1. ScCuGa5 [P4/mmm, no. 123]: r2SCAN meta-GGA formation energy relative to the convex hull 30 meV atom⁻¹, cohesive energy 3.46 eV/atom, electronic density of states at the Fermi level N(E_F) 0.35 per eV per atom, band-structure Sommerfeld coefficient γ_band 5.74 mJ/(mol K²), density ρ 6.51 g/cc
2. La2NiIn8 [P4/mmm, no. 123]: r2SCAN meta-GGA formation energy relative to the convex hull 8 meV atom⁻¹, cohesive energy 3.36 eV/atom, electronic density of states at the Fermi level N(E_F) 0.43 per eV per atom, band-structure Sommerfeld coefficient γ_band 11.1 mJ/(mol K²), density ρ 7.61 g/cc